ZnPtAsO6(10-12) surface (No. 163), 2 O termination above O by DFT-r2SCAN => vertical relaxation of surface oxygen (negative towards the centre of the slab) 0.04 Å
MgGe2O5(0 0 1) surface (No. 2), half a layer of Ge termination above O by DFT-r2SCAN => vertical relaxation of surface germanium (negative towards the centre of the slab) -1.28 Å
high-temperature tetragonal La2CuO4(0 0 1) surface, O termination above La by DFT-r2SCAN => vertical relaxation of surface oxygen (negative towards the centre of the slab) -0.10 Å
Y-Ga compound Y3Ga5 (No. 62), (1 0 0) surface plane, Ga termination above Y by DFT-r2SCAN => vertical relaxation of surface gallium (negative towards the centre of the slab) -0.53 Å
La2Ti4O11 (lanthanum titanium oxide) (No. 15), (1 0 -1) surface plane, O termination above O and La by DFT-r2SCAN => vertical relaxation of surface oxygen (negative towards the centre of the slab) -0.14 Å
Sr-Au-Al compound SrAu2Al2 (No. 129), (1 1 2) surface plane, AuAl termination above Sr2Au2Al2 by DFT-r2SCAN => vertical relaxation of surface gold (negative towards the centre of the slab) -0.45 Å, vertical relaxation of surface aluminum (negative towards the centre of the slab) -0.05 Å
TiO2(B) (C2/m), (110) surface, ending in O over O and Ti by DFT-r2SCAN => vertical relaxation of surface oxygen (negative towards the centre of the slab) 0.01 Å
Mn-Al compound MnAl2 (No. 63), (1 3 1) surface plane, MnAl2 termination above MnAl2 by DFT-r2SCAN => vertical relaxation of surface aluminum (negative towards the centre of the slab) 0.13 Å, vertical relaxation of surface manganese (negative towards the centre of the slab) -0.03 Å
SrHf4(AsO4)6 (R-3), (0001) surface, ending in Hf over 3 O by DFT-r2SCAN => vertical relaxation of surface hafnium (negative towards the centre of the slab) -0.61 Å
BaMgSi (Pnma), (101) surface, ending in Ba over BaSi by DFT-r2SCAN => vertical relaxation of surface barium (negative towards the centre of the slab) 0.16 Å
CaSc4Pd5 (P4/mmm), (101) surface, ending in half a plane of CaPd over ScPd by DFT-r2SCAN => vertical relaxation of surface calcium (negative towards the centre of the slab) -0.10 Å, vertical relaxation of surface palladium (negative towards the centre of the slab) -0.26 Å
La2FeCoSi2 (lanthanum iron cobalt silicide) (No. 115), (0 0 1) surface plane, La termination above Si by DFT-r2SCAN => vertical relaxation of surface lanthanum (negative towards the centre of the slab) -0.01 Å
Pd4Ge (Cmmm), (110) surface, ending in Pd over Pd and Ge by DFT-r2SCAN => vertical relaxation of surface palladium (negative towards the centre of the slab) -0.14 Å
Au-In-Sn compound Au2InSn (No. 59), (0 0 1) surface plane, In termination above 2 Au by DFT-r2SCAN => vertical relaxation of surface indium (negative towards the centre of the slab) -0.14 Å
Hf2S (P-3m1), (01-11) surface, ending in Hf over S by DFT-r2SCAN => vertical relaxation of surface hafnium (negative towards the centre of the slab) -0.12 Å
CdI2-type VCl2(0001) surface, Cl termination above V by r²SCAN+U+rVV10 => vertical relaxation of surface chlorine (negative towards the centre of the slab) 0.01 Å
Ba2RhO4 (barium rhodium oxide) (No. 139), (0 0 1) surface plane, O termination above Ba by DFT-r2SCAN => vertical relaxation of surface oxygen (negative towards the centre of the slab) -0.02 Å
CaCN2 (R-3m), (01-12) surface, ending in N over CaC by DFT-r2SCAN => vertical relaxation of surface nitrogen (negative towards the centre of the slab) -0.19 Å
Fe-Pt compound FePt4 (No. 87), (1 1 0) surface plane, half a layer of Fe termination above Pt by DFT-r2SCAN => vertical relaxation of surface iron (negative towards the centre of the slab) -0.32 Å
Mg2Ga2S5 (P-3m1), (0001) surface, ending in S over Ga by r²SCAN+rVV10 => vertical relaxation of surface sulfur (negative towards the centre of the slab) 0.00 Å
NbRh2Cu (P4/mmm), (111) surface, ending in NbRh2Cu over NbRh2Cu by DFT-r2SCAN => vertical relaxation of surface niobium (negative towards the centre of the slab) -0.12 Å, vertical relaxation of surface rhodium (negative towards the centre of the slab) -0.04 Å, vertical relaxation of surface copper (negative towards the centre of the slab) 0.03 Å
Sc-Ag compound Sc3Ag4 (No. 139), (1 1 0) surface plane, Sc3Ag4 termination above Sc3Ag4 by DFT-r2SCAN => vertical relaxation of surface silver (negative towards the centre of the slab) -0.05 Å, vertical relaxation of surface scandium (negative towards the centre of the slab) -0.04 Å
LiYW2O8 (P2/c), (100) surface, ending in O over half a plane of Li and O by DFT-r2SCAN => vertical relaxation of surface oxygen (negative towards the centre of the slab) -1.28 Å
GeSe2(1 0 0) surface (No. 72), Se termination above Ge by r²SCAN+rVV10 => vertical relaxation of surface selenium (negative towards the centre of the slab) 0.07 Å